DFT results

crystal  symmetry  system  method  result
AlCo2GaRh4  P4/mmm  -  DFT-r2SCAN  maximum ρλ over the transport axes 25.9 ×10⁻¹⁶ Ω m²; degree of spin polarization of the current 91 %
C10H18Cl3EuN2O5  P-1  -  r2SCAN+rVV10  energy above the hull (EAH) 137 meV/atom; cohesive energy of the solid 4.49 eV per atom; crystallographic density Dx 2.03 g/cc
CdMgTe4Zn2  I-4  temperature: 300  Boltzmann equation in r2SCAN  directionally averaged lattice contribution to the thermal conductivity at 300 K (DFT, r2SCAN) 7.01 W m-1 K-1; r2SCAN BTE phonon thermal conductivity κph in the direction of poorest heat conduction at 300 K 6.70 W m-1 K-1; κL anisotropy (max/min) at 300 K from the r²SCAN phonon BTE 1.07; ⟨Γ/ω⟩ (phonon BTE, r2SCAN, 300 K) 1.09 %; wave-like tunneling fraction of the lattice thermal conductivity at 300 K from the Boltzmann transport equation with r2SCAN 1.01 %
C8H16N2O2  P21/c  -  r2SCAN+rVV10  ΔE(VB1–VB2) 0.00 eV
ordered Hf0.5Ti0.5N  R-3m  -  DFT-r2SCAN  resistivity temperature coefficient α at 300 K 0.41 % per K; electrical resistivity at 77 K 2.4 micro-ohm cm; electrical resistivity ρ at 300 K of a 8 nm wire oriented along the most favourable of the three axes 29 micro-ohm cm; current-weighted electron mean free path at 300 K 3.5 nm; Drude momentum relaxation time at 300 K 4.4 fs; electronic thermal conductivity κe at 300 K estimated using the Wiedemann-Franz law 33 W m-1 K-1
NiV2O6  P-1  at 600 K  r2SCAN+U  50% quantile of the κL-weighted phonon frequency distribution 73 1/cm; 90% quantile of the κL-weighted phonon frequency distribution 247 1/cm
Cu2AlSe2S  Cc  -  DFT-r2SCAN  minimum aluminum–sulfur bond distance d_min 2.25 angstrom; minimum copper–sulfur bond distance d_min 2.25 angstrom; minimum copper–selenium bond distance d_min 2.38 angstrom; minimum aluminum–selenium bond distance d_min 2.40 angstrom
Au2HfZn  Fm-3m  -  DFT-r2SCAN  density of states at the Fermi energy 0.38 per eV per atom
NiRh8  I4/mmm  -  DFT-r2SCAN  G-modulus 146 GPa; Young's modulus E 372 GPa; Poisson's ratio 0.27; crystallographic density Dx 12.1 g/cc; bulk modulus 272 GPa; universal anisotropic index 0.29
FeMn2Ni8Pt  Cm  (100) plane strained biaxially by -1.6%  DFT-PBEsol  magnetic moment 1.2 μB/atom
Sc3Si5  P1  neutral Sc vacancy (8-fold site), 32-atom cell, Si-rich  MACE-MPA-0 (machine-learned potential)  formation energy E_f 1.5 eV
K2LiGaF6  Fm-3m  Mg on Li's site  DFT-HSE06  (-/+) thermodynamic transition level above the valence band edge 7.63 eV; (-/+) thermodynamic transition level below the conduction band edge 1.40 eV